Simulation summary

Task: estimate the r2SCAN+rVV10 result for Sb2Se (P21/m).
Answer: energy above hull 75 meV/atom, cohesive energy 2.85 eV/atom, states at Fermi level 0.04 per eV per atom, unenhanced Sommerfeld coefficient 0.30 mJ/(mol K²), density 6.10 g/cm³ and formation energy with spin-orbit coupling -0.082 eV/atom

Q: What does r2SCAN give for AlPd3Y2Si4 (#115)?
A: The energy above hull is 44 meV/atom, the cohesive energy is 5.14 eV/atom, the states at Fermi level is 0.26 per eV per atom, the unenhanced Sommerfeld coefficient is 6.2 mJ/(mol K²) and the density is 6.17 g/cm³.

Q: What does r2SCAN give for Rh6NiCr2 (#69)?
A: The energy above hull is 62 meV/atom, the cohesive energy is 4.99 eV/atom, the states at Fermi level is 0.91 per eV per atom, the unenhanced Sommerfeld coefficient is 19.35 mJ/(mol K²) and the density is 10.87 g/cm³.

Q: What does r2SCAN give for Ga2RhSr (#63)?
A: The energy above hull is 56 meV/atom, the cohesive energy is 3.88 eV/atom, the states at Fermi level is 0.47 per eV per atom, the unenhanced Sommerfeld coefficient is 4.48 mJ/(mol K²) and the density is 6.45 g/cm³.

Q: What does r2SCAN give for Mg3Au4Zn4 (Immm)?
A: The energy above hull is 62 meV/atom, the cohesive energy is 2.59 eV/atom, the states at Fermi level is 0.32 per eV per atom, the unenhanced Sommerfeld coefficient is 8.2 mJ/(mol K²), the density is 9.60 g/cm³ and the formation energy with spin-orbit coupling is -0.353 eV/atom.

Q: What does r2SCAN give for Sc4Si2C (C2/m)?
A: The energy above hull is 96 meV/atom, the cohesive energy is 5.43 eV/atom, the states at Fermi level is 0.42 per eV per atom, the unenhanced Sommerfeld coefficient is 7.00 mJ/(mol K²) and the density is 3.37 g/cm³.

Q: What does r2SCAN give for Sc2SbN (#129)?
A: The energy above hull is 86 meV/atom, the cohesive energy is 5.41 eV/atom, the states at Fermi level is 0.10 per eV per atom, the unenhanced Sommerfeld coefficient is 0.92 mJ/(mol K²), the density is 5.01 g/cm³ and the formation energy with spin-orbit coupling is -1.565 eV/atom.

Task: estimate the r2SCAN+rVV10 result for TlGeVTe3 (#11).
Answer: energy above hull 59 meV/atom, cohesive energy 3.47 eV/atom, states at Fermi level 0.11 per eV per atom, unenhanced Sommerfeld coefficient 1.62 mJ/(mol K²), density 6.71 g/cm³ and formation energy with spin-orbit coupling -0.299 eV/atom

Q: What does r2SCAN give for CaSrSi (#189)?
A: The energy above hull is 41 meV/atom, the cohesive energy is 3.35 eV/atom, the states at Fermi level is 0.006 per eV per atom, the unenhanced Sommerfeld coefficient is 0.045 mJ/(mol K²) and the density is 2.84 g/cm³.

Q: What does r2SCAN give for Ni6MgSb (#25)?
A: The energy above hull is 96 meV/atom, the cohesive energy is 4.09 eV/atom, the states at Fermi level is 0.67 per eV per atom, the unenhanced Sommerfeld coefficient is 12.64 mJ/(mol K²), the density is 8.49 g/cm³ and the formation energy with spin-orbit coupling is -0.067 eV/atom.

Task: estimate the r2SCAN result for Co2MgY2 (#15).
Answer: energy above hull 82 meV/atom, cohesive energy 3.92 eV/atom, states at Fermi level 0.38 per eV per atom, unenhanced Sommerfeld coefficient 4.45 mJ/(mol K²) and density 5.15 g/cm³

Q: What does r2SCAN give for Pd3NiLa2Ge4 (#115)?
A: The energy above hull is 37 meV/atom, the cohesive energy is 4.85 eV/atom, the states at Fermi level is 0.59 per eV per atom, the unenhanced Sommerfeld coefficient is 13.8 mJ/(mol K²) and the density is 8.27 g/cm³.

Q: What does r2SCAN give for RhNbO4 (Cmmm)?
A: The energy above hull is 51 meV/atom, the cohesive energy is 5.90 eV/atom, the states at Fermi level is 0.13 per eV per atom, the unenhanced Sommerfeld coefficient is 1.86 mJ/(mol K²) and the density is 6.45 g/cm³.

Task: estimate the r2SCAN result for Mg2Pt3Ge (P63/mmc).
Answer: energy above hull 36 meV/atom, cohesive energy 4.80 eV/atom, states at Fermi level 0.31 per eV per atom, unenhanced Sommerfeld coefficient 4.32 mJ/(mol K²), density 11.83 g/cm³ and formation energy with spin-orbit coupling -0.713 eV/atom

Q: What does r2SCAN give for Ti2Hf4C3P3 (#15)?
A: The energy above hull is 51 meV/atom, the cohesive energy is 6.83 eV/atom, the states at Fermi level is 0.46 per eV per atom, the unenhanced Sommerfeld coefficient is 13.1 mJ/(mol K²), the density is 9.05 g/cm³ and the formation energy with spin-orbit coupling is -1.175 eV/atom.

Task: estimate the r2SCAN result for FeMnAs (#189).
Answer: energy above hull 91 meV/atom, cohesive energy 3.79 eV/atom, states at Fermi level 0.40 per eV per atom, unenhanced Sommerfeld coefficient 2.79 mJ/(mol K²) and density 7.26 g/cm³